Computed values

Within DFT-r2SCAN, Ti₂MoGe₂ (titanium molybdenum germanide) (space group #127) is found to have an energy of formation of -0.60 eV per atom.